When GeNbSi3Ti (No. 5) is calculated with HISS, the volume of the unit cell (Z = 2) is 172.6 Å³ and the volume per atom is 14.38 Å³.
When MnAl6Si2 (P-62m) is calculated with OFR2, the unit cell volume (9 atoms) is 136.0 Å³ and the volume per atom is 15.11 Å³.
We ran PBE+U on Sr5Co2RuO10 (I4/mmm) and found that its volume of the unit cell (36 atoms) is 502.6 Å³.
We ran DFT (r2SCAN) on HfTi5N4 (C2/m) and found that its unit cell volume is 235.8 Å³, its number of formula units Z is 2 and its volume per atom is 11.79 Å³.
When Ge2PtTi (No. 31) is calculated with LAK, the volume of the conventional unit cell (8 atoms) is 137.3 Å³.
When Bi2Cs2InNa (No. 72) is calculated with DFT (PBE), the volume of the unit cell is 1037 Å³ and the number of atoms in the cell is 24.
When NiO4Se2Ta2 (No. 38) is calculated with r²SCAN+rVV10, the conventional cell volume (Z = 2) is 278.3 Å³ and the volume per atom is 15.46 Å³.
When Cu6Sn (No. 166) is calculated with GFN1-xTB (tight binding), the volume of the conventional unit cell (hexagonal axes) is 295.2 Å³ and the number of formula units Z is 3.
When orthorhombic GeTe is calculated with DFT (PBEsol) (remark: doubtful), the unit cell volume is 211.8 Å³ and the number of atoms in the cell is 8.
We ran HSE06+D3(BJ) on ordered HfS1.5Te0.5 (No. 6) and found that its unit cell volume is 140.6 Å³ and its number of atoms in the cell is 6.
When Be2GeLi2O5 (No. 33) is calculated with r²SCANh, the unit cell volume (40 atoms) is 344.4 Å³ and the volume per atom is 8.610 Å³.
We ran SevenNet-0 (machine-learned potential) on AlCo (R-3m) and found that its conventional cell volume (hexagonal axes) is 76.75 Å³ and its number of atoms in the cell is 6.